Calculated properties

Formula & Space group & Method & Result \\
\hline
RuFeLaP2 & I-4m2 & DFT (r2SCAN) & resistivity times mean free path along worst axis 18.5 ×10⁻¹⁶ Ω m² \\
Lu3GdS6 & P21/m & DFT (r2SCAN) & mean phonon frequency (Gd) 103 cm-1; mean phonon frequency (Lu) 104 cm-1; mean phonon frequency (S) 242 cm-1 \\
TlI3 & Pnma & r2SCAN+rVV10 & mean Bader charge (Tl) 0.65 e; mean Bader charge (I) -0.22 e \\
Nb4N5 & I4/m & DFT (r2SCAN) & formation energy -1.2 eV/atom \\